- CaZrO3 in R3c: SevenNet-0+D3(BJ) (machine-learned potential) conventional cell volume (hexagonal axes) 402.4 Å³, number of atoms in the cell 30
- PbSi₂N₄ in Cc: PET-OMAD-S (machine-learned potential) unit cell volume (28 atoms) 332.0 Å³, volume per atom 11.86 Å³
- ZrPt6Al in P4/mmm: r2SCAN meta-GGA volume of the unit cell (Z = 1) 124.0 Å³
- PdCsPO₄ in I4/mcm: r2SCAN+rVV10 cell volume (Z = 4) 583.5 Å³, volume per atom 20.84 Å³
- skutterudite Ir₂Sn₃S₃: r2SCAN meta-GGA cell volume (hexagonal axes, 96 atoms) 2014 Å³
- AlZn₅Au₄ in C2/m: r2SCAN meta-GGA unit-cell volume 310.4 Å³, number of formula units Z 2
- HgZn₂CdTe₄ in I4̄: HSE06 hybrid DFT cell volume V 511.5 Å³, number of formula units Z 2
- Ga3NO3 in R-3m: r2SCAN+rVV10 cell volume (hexagonal axes, Z = 6) 427.1 Å³, volume per atom 10.17 Å³
- A15 PbV₃ in Pm3̄n: AM05 conventional cell volume 121.3 Å³, number of atoms in the cell 8
- TlI in Fm3̄m: DFT-LDA cell volume (Z = 4) 313.4 Å³
- Pt₂IrB₂ in P6₃/mmc: r2SCAN meta-GGA conventional cell volume 119.8 Å³, number of formula units Z 2
- SrSn2Se5 in P-1: r2SCAN meta-GGA unit-cell volume 2279 Å³, number of atoms in the cell 80, volume per atom 28.49 Å³
- WTa in Pm3̄m: r2SCAN meta-GGA cell volume (2 atoms) 33.72 Å³
- Ni₂V in I4/mmm: r2SCAN meta-GGA cell volume 67.72 Å³, number of atoms in the cell 6
- Zn₉Cd in Amm2: r2SCAN meta-GGA volume of the unit cell 299.3 Å³, number of formula units Z 2, volume per atom 14.96 Å³
- AlAgSO₅ in C2/c: DFT (PBEsol) volume of the unit cell 355.3 Å³, number of formula units Z 4
- CaRhN in P42/mmc: HISS cell volume (6 atoms) 97.39 Å³
- La2Co2RhNi in C2/m: MACE-MPA-0 (machine-learned potential) unit cell volume 206.3 Å³, number of formula units Z 2, volume per atom 17.19 Å³
- MgOBr in C2/m: HSE06+D3 unit cell volume 211.1 Å³, number of atoms in the cell 12, volume per atom 17.59 Å³
- CrSi2-type TaGe₂: DFT (PBEsol) unit-cell volume 142.1 Å³, number of atoms in the cell 9
- CoLiS₂ in I4̄2d: r2SCAN meta-GGA volume of the unit cell 298.7 Å³, number of formula units Z 4
- AgTi₂C in P6₃/mmc: r2SCAN meta-GGA cell volume (Z = 2) 112.9 Å³
- Pb5S3Se2 in R-3m: MACE-MPA-0 (machine-learned potential) cell volume V (hexagonal axes) 852.9 Å³, number of formula units Z 3
- VO₂ in C2/m: r2SCAN meta-GGA volume of the conventional unit cell (Z = 10) 358.8 Å³
- RbTbSe2 in R-3m: DFT-LDA unit cell volume (hexagonal axes, Z = 3) 343.2 Å³
- Ca₂BaKSb₂F in I4mm: r2SCAN meta-GGA unit cell volume 431.5 Å³, number of atoms in the cell 14
- Ti₂Si₃C₃Sn₂ in R3m: DFT-LDA conventional cell volume (hexagonal axes, Z = 3) 448.3 Å³
- BiSnIn in I4mm: MACE-MPA-0 (machine-learned potential) (remark: doubtful: it relaxed to a cell whose proportions differ from the given one's by over 8%) conventional cell volume (6 atoms) 176.0 Å³
- AlMoTi₂N₂ in Imm2: DFT (PBEsol) unit-cell volume 141.9 Å³, number of atoms in the cell 12
- CoFeB₂ in Pmn2₁: DFT (PBE) unit cell volume 62.95 Å³, number of atoms in the cell 8
- Sn2Si3CGe4 in Cm: optB88-vdW unit-cell volume (Z = 2) 446.2 Å³
- HfNaCsTe₃ in C2/c: r2SCAN+rVV10 unit-cell volume (24 atoms) 917.5 Å³, volume per atom 38.23 Å³